First-principles data

cubic perovskite RbCaH3
functional: HSE06
remark: without LO-TO splitting
highest-frequency Γ mode without LO–TO splitting: 1113 cm-1